DFT results

We ran r²SCAN0 on alpha-magnesium hydride (space group #136) and found that its unit-cell volume is 59.70 Å³ and its number of atoms in the cell is 6.

We ran GGA-PBEsol on cubic BaSnO3 (space group Pm-3m) and found that its volume of the unit cell is 70.18 Å³ and its number of atoms in the cell is 5.

When 211 MAX phase Nb₂AlC is calculated with GGA-PBEsol, the volume of the unit cell (Z = 2) is 114.5 Å³.

We ran r²SCAN+U+rVV10 on monoclinic K₂LiFeCl₆ (space group #14) and found that its cell volume V (20 atoms) is 467.8 Å³.

We ran AM05 on orthorhombic CaAg₂La (space group #71) and found that its cell volume is 198.0 Å³ and its number of atoms in the cell is 8.

We ran MACE-MPA-0 (machine-learned potential) on orthorhombic Sr₂ZrSnO₆ (space group #25) and found that its cell volume is 143.4 Å³ and its number of formula units Z is 1.

When tetragonal La₅Ag₄Sn (space group #123) is calculated with r²SCAN, the unit cell volume is 283.3 Å³ and the number of formula units Z is 1.

When tetragonal Sr₂Lu₂O₅ (space group #123) is calculated with MACE-MPA-0 (machine-learned potential), the unit cell volume (Z = 1) is 147.0 Å³ and the volume per atom is 16.34 Å³.

We ran HSE06 on trigonal MgCdSeS (space group #156) and found that its unit-cell volume is 103.4 Å³ and its number of atoms in the cell is 4.

We ran r²SCAN on tetragonal Ni₈Cu₆Sb₅ (space group #82) and found that its conventional cell volume is 516.0 Å³ and its number of formula units Z is 2.

We ran GGA-PBEsol on monoclinic Ba₂SrIn₂AsP₃ (space group #8) and found that its cell volume (Z = 2) is 496.7 Å³ and its volume per atom is 27.59 Å³.

We ran r²SCAN on GaS (space group P-3m1) and found that its unit cell volume (4 atoms) is 90.88 Å³.

When triclinic Mo₁₂CrSi₂₃ (space group #1) is calculated with r²SCAN, the volume of the conventional unit cell (Z = 1) is 482.4 Å³.

When double perovskite Cs₂BiInBr₆ (space group #225) is calculated with r²SCAN+rVV10, the cell volume V is 1588 Å³ and the number of atoms in the cell is 40.

We ran r²SCAN on cubic Sr₄Ca₃Pd₁₇ (space group #215) and found that its unit-cell volume (Z = 1) is 459.6 Å³.

When rhombohedral potassium trifluorostannate(II) (space group #161) is calculated with rev-vdW-DF2, the volume of the unit cell (hexagonal axes, Z = 6) is 581.1 Å³.

When hexagonal GaB₂ (space group #191) is calculated with vdW-DF3-opt1, the unit-cell volume is 28.37 Å³ and the number of atoms in the cell is 3.

When 4H-Ge (space group P63/mmc) is calculated with TPSS, the volume of the unit cell is 189.9 Å³ and the number of atoms in the cell is 8.

We ran r²SCAN on orthorhombic Sr₂LaGaS₅ (space group #33) and found that its unit cell volume (Z = 4) is 883.8 Å³ and its volume per atom is 24.55 Å³.

When monoclinic NbSeS₄ (space group #15) is calculated with rev-vdW-DF2, the unit cell volume is 532.7 Å³, the number of formula units Z is 4 and the volume per atom is 22.20 Å³.

We ran PET-MAD-S 1.6 (machine-learned potential) on kotulskite (palladium monotelluride) and found that its unit cell volume (4 atoms) is 87.60 Å³.

We ran SevenNet-l3i5 (machine-learned potential) on BaLuAuTe3 (space group Cmcm) and found that its cell volume V (Z = 4) is 780.3 Å³.

When tetragonal ReCoNiAl (space group #99) is calculated with SevenNet-l3i5 (machine-learned potential), the conventional cell volume (Z = 1) is 49.54 Å³.

When monoclinic Ti₁₀AlGa (space group #12) is calculated with r²SCAN, the volume of the unit cell is 401.1 Å³ and the number of atoms in the cell is 24.

We ran r²SCAN on hexagonal BaPd₅ (space group #191) and found that its cell volume is 116.0 Å³ and its number of atoms in the cell is 6.

When rhombohedral MgY₂HfO₆ (space group #148) is calculated with GGA-PBEsol, the unit cell volume (hexagonal axes, 30 atoms) is 372.0 Å³.

We ran r²SCAN on orthorhombic palladium monosilicide and found that its unit cell volume is 118.1 Å³, its number of atoms in the cell is 8 and its volume per atom is 14.76 Å³.

When monoclinic Bi₂VO₄ (space group #12) is calculated with r²SCAN+U+rVV10, the volume of the unit cell is 2341 Å³ and the number of formula units Z is 20.

We ran HSEsol on tetragonal Cr₅Si₃ and found that its unit cell volume (32 atoms) is 417.0 Å³.

We ran r²SCAN+U on rhombohedral FeV₆Sb₃O₂₄ (space group #146) and found that its cell volume (hexagonal axes, 102 atoms) is 1596 Å³.

When orthorhombic TaGeSi (space group #65) is calculated with r²SCAN+SOC, the conventional cell volume (12 atoms) is 183.5 Å³ and the volume per atom is 15.29 Å³.

When trigonal PbGe₈Si₃ (space group #156) is calculated with GGA-PBEsol, the volume of the unit cell is 279.6 Å³ and the number of formula units Z is 1.